Simulation summary

According to MACE-MPA-0 (machine-learned potential), tetragonal InNi2Pt in I-4m2, No. 119 has a cell volume (Z = 2) of 114.5 Å³.